rhombohedral aluminum fluoride, temperature: 300 | Boltzmann equation in PET-MAD, on a structure that the potential relaxed and DFT didn't | isotropic average of the lattice thermal conductivity κl at 300 K from MLP-based BTE calculations 19.81 W m⁻¹ K⁻¹ | highest principal lattice thermal conductivity at 300 K from the Peierls–Boltzmann equation with a machine-learned force field 24.75 W m⁻¹ K⁻¹ | κL along the lowest-κ direction at 300 K (MLIP, BTE) 17.34 W m⁻¹ K⁻¹ | max/min LTC anisotropy at 300 K (MLIP-BTE) 1.43 | Tr(κL)/3 of the isotope-pure crystal at 300 K from the phonon Boltzmann equation with an ML interatomic potential 19.81 W m⁻¹ K⁻¹ | average phonon broadening relative to mode frequency at 300 K from the BTE with a machine-learning force field 1.09 % [expt.: AlF3 (phase not stated): thermal conductivity = 0.31 W/(m K) (cross-plane, 0.194-0.544 um film on sapphire)]
La2Rh3AuAs4 (P-4m2) | r2SCAN meta-GGA | Au 5d electron count per atom (filled states) 9.5 | mean energy of the filled gold 5d states measured from the Fermi level -5.27 eV | As 4s electron count per atom (filled states) 1.6 | mean energy of the filled arsenic 4s states measured from the Fermi level -11.80 eV | As 4p electron count per atom (filled states) 3.5 | mean energy of the filled arsenic 4p states measured from the Fermi level -4.11 eV
strontium bismuth niobate (SrBi2Nb2O9) (Cmc2_1), Nb vacancy | r²SCAN with HSE06 band edges | 0–0 transition energy for electron capture starting from charge state -1 1.96 eV | Franck-Condon shift dFC for capture of an electron by a center of charge -1 1.34 eV | avg. phonon energy (e⁻ capture at q = -1) 103 meV | classical electron capture barrier ΔEb (initial charge -1) 0.07 eV
Cs3LaY2S6 (C2/m), at 600 kelvin | r²SCAN+rVV10 | phonon thermal conductivity in the a direction inside one 100 nm grain 1.2 W m⁻¹ K⁻¹ | phonon thermal conductivity in the b direction inside one 100 nm grain 1.2 W m⁻¹ K⁻¹ | lattice thermal conductivity along the c axis within a single 100 nm grain 0.79 W m⁻¹ K⁻¹
La2NiTe (R-3m) | r²SCAN+rVV10 | resistivity–mean free path product along the worst axis 82.3 ×10⁻¹⁶ Ω m²
pentacopper silicide (Cu5Si) (Cm) | HSE06 hybrid DFT | DOS within ~0.4 eV of EF 0.223 states/eV per atom
orthorhombic Li2NiO2 | HSE06+BSE | lowest optically allowed excitonic transition energy 3.797 eV
Sc5Ni4Au (P4/mmm) | r2SCAN meta-GGA | C_abs/V of a small sphere in water (400–700 nm) 21 μm²/μm³ | C_abs/V of a small sphere in water (700–1350 nm) 9.3 μm²/μm³
Ga2S3 (R-3m) | r²SCAN+rVV10 | shear modulus 27 GPa | modulus of elasticity 68 GPa
MoMnFe (R-3m) | r2SCAN meta-GGA | Fe–Fe nearest-neighbor distance 2.28 angstrom | Mn–Mn nearest-neighbor distance 2.37 angstrom | shortest Mn–Fe distance 2.41 angstrom | shortest Mo–Fe distance 2.78 angstrom | shortest Mo–Mn distance 2.78 angstrom
Y4Se2S (R-3m) | HSE06 hybrid DFT | largest magnitude of the magnetisation integrated over one Y-centred atomic sphere 0.17 Bohr magnetons
Mn2Co2Al7 (C2/m) | r2SCAN meta-GGA | partial DOS of Mn 3d states at EF per eV and Mn atom 0.44 | partial DOS of Co 3d states at EF per eV and Co atom 0.43 | partial DOS of Al 3p states at EF per eV and Al atom 0.10
Nb2Pt9Au (P4/mmm) | r2SCAN meta-GGA | cell length a 3.983 angstrom | cell parameter along the c axis 11.90 angstrom
largely disordered Zr3Ni gate on a-HfO2, with 7 O/nm² at the interface | r2SCAN meta-GGA (remark: a learned potential made the glass; this method failed its lab check) | eWF 3.559 eV
Sn6SiS8 (F-43m) | r2SCAN meta-GGA | average electron effective mass 0.40 m0
FeB4O7 (P2_1/m) | r²SCAN+U | zz component of the Fe electric-field-gradient tensor in its principal axis system 23.0 ×10²¹ V/m² | Fe-site field-gradient asymmetry parameter 0.05